Computed values

Q: What does BEEF-vdW, with its ensemble's spread give for witherite (barium carbonate) in Pnma?
A: The formation energy from the elements is -2.33 eV/atom.
Experiment gives it a formation enthalpy of -1216.3 kJ/mol (witherite, 298 K).

Q: What does LAK give for tetragonal Na$_3$SeO$_4$F in I4/mcm?
A: The electron effective mass m* is 0.56 m_e.